DFT results

Measurements on PrPt (Cmcm) find a formation enthalpy of -206.9 kJ/mol (298 K, high temperature calorimetry). At the HSE06+D3 level, PrPt (Pnma) shows a ΔEf of -1.2 eV/atom. According to r2SCAN+rVV10 with HSE06 band edges, PtSSe on Mo0.5W0.5Se2 (remark: this method failed a lab check: barrier for holes) has a hole barrier from Mo0.5W0.5Se2 into PtSSe of 0.538 eV. At the r2SCAN level, BaIr2Ga9 (P6/mmm) shows an absorptive part of the interband relative permittivity at 3 eV of 18 and an absorptive part of the interband relative permittivity at 5 eV of 7.9. According to r2SCAN with HSE06 band edges, Ga_Al in GaAlO3 (R32) (in the growth that favours it most) has a midgap formation energy of 0.16 eV. At the r2SCAN level, La6In2CO(1 1 0) surface (Fm-3m) (a half layer of La termination above La2In2CO) shows a surface energy γ of 1.0 J/m2. At the PBEsol level, Co4NiAl5 (P4/mmm) (remark: without LO-TO splitting) shows a maximum zone-center phonon frequency (no LO-TO splitting) of 412 cm⁻¹. At the r2SCAN+U level, Pb2AcFeO6 (R3) shows a per-atom electron population of the occupied Pb(6s) states of 1.3, an occupied Pb 6s band center relative to the valence band maximum of -6.76 eV, a per-atom electron population of the occupied Pb(6p) states of 0.9, an occupied Pb 6p band center relative to the valence band maximum of -3.50 eV, a per-atom electron population of the occupied Fe(3d) states of 5.6 and an occupied Fe 3d band center relative to the valence band maximum of -6.05 eV. At the r2SCAN+U+rVV10 level, KPbMnBr5 (C2/c) shows a hole effective mass mh* at 4° from [001] of 0.78 m_0, a m*h,b of 8.9 m_0 and an effective mass of holes at 4° to the bc-plane normal of 12 m_0.